We ran PBEsol+DMFT on Fe₃MnB₂ [Fmm2, no. 42] and found that its γ is 86.22 mJ/(mol K²).
When TiNi₅Sb [P4/mmm, no. 123] (using the TiPd₅Sb cell parameters) is calculated with PBEsol+DMFT, the γ is 13.923 mJ/(mol K²).
We ran PBEsol+DMFT on TaNbVN₃ [P3m1, no. 156] (+1% biaxial strain parallel to (0001)) and found that its γ is 1.086 mJ/(mol K²).
When Co₂GaGe₂ [P-3m1, no. 164] is calculated with PBEsol+DMFT, the γ is 4.480 mJ/(mol K²).
When HfCo₃ [Pm-3m, no. 221] is calculated with PBEsol+DMFT, the γ is 27.220 mJ/(mol K²).
We ran PBEsol+DMFT on HfVGe [Fmmm, no. 69] and found that its γ is 4.725 mJ/(mol K²).
We ran PBEsol+DMFT on Cu₂ZnVS₄ [I-4, no. 82] and found that its γ is 34.216 mJ/(mol K²).
When YCo₃NiSn [P2/m, no. 10] is calculated with PBEsol+DMFT, the γ is 65.64 mJ/(mol K²).
When NaNiTl₂F₆ [I4/mmm, no. 139] is calculated with PBEsol+DMFT, the γ is 7.33 mJ/(mol K²).
When Cr2MoVN4 [P-6m2] (-1.5% biaxial strain in the (0001) plane) is calculated with PBEsol+DMFT, the γ is 13.624 mJ/(mol K²).
When Cr4CP3 [C2] (at 8 GPa) is calculated with PBEsol+DMFT, the γ is 15.208 mJ/(mol K²).
We ran PBEsol+DMFT on TaRh₂Al₅ [I4/mmm, no. 139] and found that its γ is 3.272 mJ/(mol K²).
When Sc₂Mn₃Ga [R-3m, no. 166] (under 5 GPa pressure) is calculated with PBEsol+DMFT, the γ is 19.170 mJ/(mol K²).
When NiWS₄ [P2/c, no. 13] is calculated with PBEsol+DMFT, the γ is 9.888 mJ/(mol K²).
When MnP-type ruthenium monophosphide (RuP) (under 8 GPa pressure) is calculated with PBEsol+DMFT, the γ is 3.748 mJ/(mol K²).
When TiCo6Al6 [Immm] (+1% biaxial strain in the (001) plane) is calculated with PBEsol+DMFT, the γ is 62.54 mJ/(mol K²).
When TiGe [Cmcm, no. 63] is calculated with PBEsol+DMFT, the γ is 2.592 mJ/(mol K²).
When Co₂Pt₂Ni [Imm2, no. 44] (-0.75% biaxial strain parallel to (001)) is calculated with PBEsol+DMFT, the γ is 80.40 mJ/(mol K²).
When VAs4 [C2/c] is calculated with PBEsol+DMFT, the γ is 11.375 mJ/(mol K²).
When NbV₂As [Cmcm, no. 63] is calculated with PBEsol+DMFT, the γ is 8.492 mJ/(mol K²).
We ran PBEsol+DMFT on V₄MoAl [P4/mmm, no. 123] and found that its γ is 12.048 mJ/(mol K²).
We ran PBEsol+DMFT on TaNbS₄ [C2/m, no. 12] and found that its γ is 11.070 mJ/(mol K²).
When TaTiFe₄ [F-43m, no. 216] is calculated with PBEsol+DMFT, the γ is 54.822 mJ/(mol K²).
When Cr₃PdN [Pm-3m, no. 221] is calculated with PBEsol+DMFT, the γ is 34.620 mJ/(mol K²).